First-principles data

Task: estimate the SCAN result for hexagonal silica (SiO₂) [P6₂22, #180] (remark: doubtful: it includes the strain energy of another functional's geometry).
Answer: energy relative to the P1 structure -37.50 meV/atom